DFT-r2SCAN gives ScMg2Zr in P4mm a modulus of rigidity of 39.5 GPa, a modulus of elasticity of 96.0 GPa, a Poisson's ratio of 0.21, a crystal density of 3.31 g/cc, a bulk modulus −V(∂P/∂V) of 55.9 GPa and a universal anisotropy of 1.5. DFT-r2SCAN gives Ti3FePd2Al3 in P-62m a modulus of rigidity of 64.4 GPa, a modulus of elasticity of 168 GPa, a Poisson's ratio of 0.30, a crystal density of 6.07 g/cc, a bulk modulus −V(∂P/∂V) of 140 GPa and a universal anisotropy of 0.07. DFT-PBEsol predicts that Zr3GaC2 in P63/mmc has a modulus of rigidity of 110 GPa and a modulus of elasticity of 268 GPa. r2SCAN+rVV10 predicts that Ba3AlP3 in Pnma has a modulus of rigidity of 22.0 GPa, a modulus of elasticity of 55.4 GPa, a Poisson's ratio of 0.26, a crystal density of 4.24 g/cc, a bulk modulus −V(∂P/∂V) of 37.8 GPa and a universal anisotropy of 0.14.